Simulation summary

compound	space group	method	remark	total magnetic moment [μB per formula unit]
NiAl6TiO12	R3c	r2SCAN	the magnetic order is undecided	0.00
hexagonal Li2ZnSi	No. 194	PBE	-	0.00
triclinic Sc2VO5	No. 1	r2SCAN+U	the magnetic order is undecided	1.00
hexagonal LiBaSb	No. 194	r2SCAN	-	0.00
Rb3IrO2	P42/mnm	r2SCAN	the magnetic order is undecided	2.00
RbLi6IrO6	R-3m	r2SCAN	-	0.00
monoclinic Sc3AsS3	No. 7	r2SCAN	-	0.00
monoclinic CrAsS4	No. 12	PBEsol+U+SOC	other calculations of this phase find no net moment	3.0
cubic Ti2MoPb	No. 225	r2SCAN	-	0.00
orthorhombic PdSbO4	No. 65	r2SCAN	-	0.00
rhombohedral Zr4MoC5	No. 166	r2SCAN	-	0.00
Co3LiGa2	P4/mmm	PBEsol	-	0.32
Ti6ReOs4Bi	P4/nmm	r2SCAN	-	0.00
rhombohedral Bi2SeS2	No. 166	r2SCAN+rVV10	-	0.00
Ag2Cr2GeS6	C2/m	r2SCAN	-	0.00
monoclinic LaYNiS5	No. 11	r2SCAN+rVV10	-	0.00